DFT results

Crystal  Space group  Theory  Result
Ag3Te2S  Cmcm, orthorhombic  r2SCAN+rVV10  imaginary dielectric function ε2 (interband only) at 3 eV 4.5; imaginary dielectric function ε2 (interband only) at 5 eV 8.8
AlPdRhMn  I-4m2, tetragonal  r2SCAN meta-GGA  imaginary dielectric function ε2 (interband only) at 0.5 eV 10; imaginary dielectric function ε2 (interband only) at 0.75 eV 34; imaginary dielectric function ε2 (interband only) at 1 eV 47; imaginary dielectric function ε2 (interband only) at 1.25 eV 42; imaginary dielectric function ε2 (interband only) at 1.5 eV 28; imaginary dielectric function ε2 (interband only) at 2 eV 27
RuNiSr2O6  Fm-3m, cubic  r2SCAN+U  imaginary dielectric function ε2 (interband only) at 0.5 eV 1.3; imaginary dielectric function ε2 (interband only) at 0.75 eV 0.72; imaginary dielectric function ε2 (interband only) at 1 eV 0.64; imaginary dielectric function ε2 (interband only) at 1.25 eV 0.81; imaginary dielectric function ε2 (interband only) at 1.5 eV 1.1; imaginary dielectric function ε2 (interband only) at 2 eV 4.1
IrSc6Se2  P-62m, hexagonal  r2SCAN meta-GGA  imaginary dielectric function ε2 (interband only) at 3 eV 11; imaginary dielectric function ε2 (interband only) at 5 eV 8.2
Zn5Pt2Y  Immm, orthorhombic  r2SCAN meta-GGA  imaginary dielectric function ε2 (interband only) at 0.5 eV 89; imaginary dielectric function ε2 (interband only) at 0.75 eV 72; imaginary dielectric function ε2 (interband only) at 1 eV 50; imaginary dielectric function ε2 (interband only) at 1.25 eV 33; imaginary dielectric function ε2 (interband only) at 1.5 eV 25; imaginary dielectric function ε2 (interband only) at 2 eV 15
GaCa2Br  P21/m, monoclinic  r2SCAN+rVV10  imaginary dielectric function ε2 (interband only) at 0.5 eV 13; imaginary dielectric function ε2 (interband only) at 0.75 eV 9.6; imaginary dielectric function ε2 (interband only) at 1 eV 9.6; imaginary dielectric function ε2 (interband only) at 1.25 eV 15; imaginary dielectric function ε2 (interband only) at 1.5 eV 14; imaginary dielectric function ε2 (interband only) at 2 eV 12
Ga3Rh4Mg2  C2/m, monoclinic  r2SCAN meta-GGA  imaginary dielectric function ε2 (interband only) at 0.5 eV 34; imaginary dielectric function ε2 (interband only) at 0.75 eV 24; imaginary dielectric function ε2 (interband only) at 1 eV 23; imaginary dielectric function ε2 (interband only) at 1.25 eV 21; imaginary dielectric function ε2 (interband only) at 1.5 eV 21; imaginary dielectric function ε2 (interband only) at 2 eV 19
IrCr3V4  P4/mmm, tetragonal  r2SCAN meta-GGA  imaginary dielectric function ε2 (interband only) at 0.5 eV 63; imaginary dielectric function ε2 (interband only) at 0.75 eV 38; imaginary dielectric function ε2 (interband only) at 1 eV 32; imaginary dielectric function ε2 (interband only) at 1.25 eV 25; imaginary dielectric function ε2 (interband only) at 1.5 eV 28; imaginary dielectric function ε2 (interband only) at 2 eV 32
BiPd9Hf2  P4/mmm, tetragonal  r2SCAN meta-GGA  imaginary dielectric function ε2 (interband only) at 0.5 eV 26; imaginary dielectric function ε2 (interband only) at 0.75 eV 33; imaginary dielectric function ε2 (interband only) at 1 eV 25; imaginary dielectric function ε2 (interband only) at 1.25 eV 28; imaginary dielectric function ε2 (interband only) at 1.5 eV 29; imaginary dielectric function ε2 (interband only) at 2 eV 30
PtCoTe4  P2/m, monoclinic  r2SCAN+rVV10  imaginary dielectric function ε2 (interband only) at 0.5 eV 20; imaginary dielectric function ε2 (interband only) at 0.75 eV 23; imaginary dielectric function ε2 (interband only) at 1 eV 25; imaginary dielectric function ε2 (interband only) at 1.25 eV 26; imaginary dielectric function ε2 (interband only) at 1.5 eV 29; imaginary dielectric function ε2 (interband only) at 2 eV 23
GaAu3Y2  Pmm2, orthorhombic  r2SCAN meta-GGA  imaginary dielectric function ε2 (interband only) at 3 eV 7.5; imaginary dielectric function ε2 (interband only) at 5 eV 7.0
La4SiPSe2  P2/m, monoclinic  r2SCAN+rVV10  imaginary dielectric function ε2 (interband only) at 0.5 eV 1.3; imaginary dielectric function ε2 (interband only) at 0.75 eV 1.1; imaginary dielectric function ε2 (interband only) at 1 eV 2.8; imaginary dielectric function ε2 (interband only) at 1.25 eV 6.7; imaginary dielectric function ε2 (interband only) at 1.5 eV 7.1; imaginary dielectric function ε2 (interband only) at 2 eV 5.2
HfGeTe  P4/nmm, tetragonal  r2SCAN+rVV10  imaginary dielectric function ε2 (interband only) at 0.5 eV 47; imaginary dielectric function ε2 (interband only) at 0.75 eV 12; imaginary dielectric function ε2 (interband only) at 1 eV 6.5; imaginary dielectric function ε2 (interband only) at 1.25 eV 6.9; imaginary dielectric function ε2 (interband only) at 1.5 eV 7.4; imaginary dielectric function ε2 (interband only) at 2 eV 7.7
Ba6P2Br3Cl  C2/m, monoclinic  r2SCAN+rVV10  imaginary dielectric function ε2 (interband only) at 3 eV 2.6; imaginary dielectric function ε2 (interband only) at 5 eV 2.9
ordered Mg1.5Zn3.5Au  R-3m, rhombohedral  r2SCAN meta-GGA  imaginary dielectric function ε2 (interband only) at 0.5 eV 92; imaginary dielectric function ε2 (interband only) at 0.75 eV 93; imaginary dielectric function ε2 (interband only) at 1 eV 86; imaginary dielectric function ε2 (interband only) at 1.25 eV 68; imaginary dielectric function ε2 (interband only) at 1.5 eV 42; imaginary dielectric function ε2 (interband only) at 2 eV 26
Ni4Ca2SiP3  P4mm, tetragonal  r2SCAN meta-GGA  imaginary dielectric function ε2 (interband only) at 3 eV 11; imaginary dielectric function ε2 (interband only) at 5 eV 6.6
MoFeRhPt  I-4m2  r2SCAN meta-GGA  imaginary dielectric function ε2 (interband only) at 3 eV 30; imaginary dielectric function ε2 (interband only) at 5 eV 8.7
Pt3NiY2Ge4  P-4m2, tetragonal  r2SCAN meta-GGA  imaginary dielectric function ε2 (interband only) at 0.5 eV 52; imaginary dielectric function ε2 (interband only) at 0.75 eV 31; imaginary dielectric function ε2 (interband only) at 1 eV 26; imaginary dielectric function ε2 (interband only) at 1.25 eV 20; imaginary dielectric function ε2 (interband only) at 1.5 eV 17; imaginary dielectric function ε2 (interband only) at 2 eV 13
PdRh3Y2Ge4  P-4m2, tetragonal  r2SCAN meta-GGA  imaginary dielectric function ε2 (interband only) at 0.5 eV 77; imaginary dielectric function ε2 (interband only) at 0.75 eV 59; imaginary dielectric function ε2 (interband only) at 1 eV 42; imaginary dielectric function ε2 (interband only) at 1.25 eV 27; imaginary dielectric function ε2 (interband only) at 1.5 eV 20; imaginary dielectric function ε2 (interband only) at 2 eV 12
In2IrNiMg4  P-6m2, hexagonal  r2SCAN meta-GGA  imaginary dielectric function ε2 (interband only) at 0.5 eV 45; imaginary dielectric function ε2 (interband only) at 0.75 eV 31; imaginary dielectric function ε2 (interband only) at 1 eV 18; imaginary dielectric function ε2 (interband only) at 1.25 eV 13; imaginary dielectric function ε2 (interband only) at 1.5 eV 19; imaginary dielectric function ε2 (interband only) at 2 eV 16
InZn5La2  Cmcm, orthorhombic  r2SCAN meta-GGA  imaginary dielectric function ε2 (interband only) at 3 eV 11; imaginary dielectric function ε2 (interband only) at 5 eV 8.0
HfZrCuSi4  Cmcm  r2SCAN meta-GGA  imaginary dielectric function ε2 (interband only) at 3 eV 18; imaginary dielectric function ε2 (interband only) at 5 eV 14
AlCuTi4C2  P-6m2, hexagonal  r2SCAN meta-GGA  imaginary dielectric function ε2 (interband only) at 3 eV 14; imaginary dielectric function ε2 (interband only) at 5 eV 9.9
V2NbSi6  C222, orthorhombic  r2SCAN meta-GGA  imaginary dielectric function ε2 (interband only) at 0.5 eV 27; imaginary dielectric function ε2 (interband only) at 0.75 eV 16; imaginary dielectric function ε2 (interband only) at 1 eV 14; imaginary dielectric function ε2 (interband only) at 1.25 eV 14; imaginary dielectric function ε2 (interband only) at 1.5 eV 20; imaginary dielectric function ε2 (interband only) at 2 eV 23